{"formula": "Y2PdAu", "sg": "P21/m", "case": "(10-1) surface, ending in Pd over Y", "xc": "DFT-r2SCAN", "Δz of surface Pd (positive away from the slab center) [Å]": -0.36}